r2SCAN with independent particles and HSE06's gap gives orthorhombic PbZrS<sub>3</sub> (No. 62) (gap: HSE06, wavelength: 589, thickness: 500) a spread of the onset of absorption between polarisations of 0.02 eV, an absorption coefficient at 589 nm of 4.20 per μm, a limiting solar efficiency of a film 500 nm thick of 19.9 % and an electronic permittivity by independent particles of 10.06.